{"compound": "Hf2WVO8", "space_group": "C2/m", "method": "MACE-MPA-0 (machine-learned potential)", "unit cell volume (Z = 2) [Å³]": 294.8}
{"compound": "ReWSe2Te2", "space_group": "P-6m2", "method": "rev-vdW-DF2", "unit cell volume [Å³]": 139.3, "number of atoms in the cell": 6, "volume per atom [Å³]": 23.22}